Computed values

r²SCAN run on Cu₃K₂S₅U in Cmcm finished: mean Bader basin volume (K) = 20.9 Å³, mean Bader basin volume (Cu) = 12.9 Å³, mean Bader basin volume (U) = 18.5 Å³, mean Bader basin volume (S) = 28.3 Å³
r²SCAN run on InZn in P2₁/m finished: mean Bader basin volume (Zn) = 17.7 Å³, mean Bader basin volume (In) = 23.8 Å³
r²SCAN run on CeK₂N₆O₁₈ in P2₁/c finished: mean Bader basin volume (K) = 20.9 Å³, mean Bader basin volume (Ce) = 14.8 Å³, mean Bader basin volume (N) = 5.5 Å³, mean Bader basin volume (O) = 14.5 Å³
r2SCAN+rVV10 run on Rb₂Te₃Th in C2/m finished: mean Bader basin volume (Rb) = 30.0 Å³, mean Bader basin volume (Th) = 24.7 Å³, mean Bader basin volume (Te) = 54.2 Å³
r2SCAN+rVV10 run on LaLi₂SbSe₄ in Imma finished: mean Bader basin volume (Li) = 4.2 Å³, mean Bader basin volume (La) = 21.4 Å³, mean Bader basin volume (Sb) = 22.0 Å³, mean Bader basin volume (Se) = 35.9 Å³
r²SCAN run on Ga₅Ru₆Ti in Cmmm finished: mean Bader basin volume (Ti) = 8.8 Å³, mean Bader basin volume (Ru) = 16.5 Å³, mean Bader basin volume (Ga) = 11.1 Å³
r²SCAN run on Ag₇Ga₂Mg₃ in I4/mmm finished: mean Bader basin volume (Mg) = 6.0 Å³, mean Bader basin volume (Ag) = 21.7 Å³, mean Bader basin volume (Ga) = 18.0 Å³
r2SCAN+rVV10 run on Fr3PaTe8 in I-42m finished: mean Bader basin volume (Fr) = 45.7 Å³, mean Bader basin volume (Pa) = 21.5 Å³, mean Bader basin volume (Te) = 47.8 Å³
r²SCAN run on Sr3Zn2 in Immm finished: mean Bader basin volume (Sr) = 28.5 Å³, mean Bader basin volume (Zn) = 49.4 Å³
r²SCAN run on La4AgC in C2/c finished: mean Bader basin volume (La) = 29.4 Å³, mean Bader basin volume (Ag) = 36.8 Å³, mean Bader basin volume (C) = 18.2 Å³
r2SCAN+rVV10 run on K₂Rh₂Se₆U in C2/m finished: mean Bader basin volume (K) = 22.1 Å³, mean Bader basin volume (Rh) = 15.6 Å³, mean Bader basin volume (U) = 20.3 Å³, mean Bader basin volume (Se) = 30.6 Å³
r²SCAN run on AuCa₂Ga₃Pd₄ in P4̄m2 finished: mean Bader basin volume (Ca) = 13.8 Å³, mean Bader basin volume (Pd) = 22.2 Å³, mean Bader basin volume (Au) = 23.1 Å³, mean Bader basin volume (Ga) = 16.6 Å³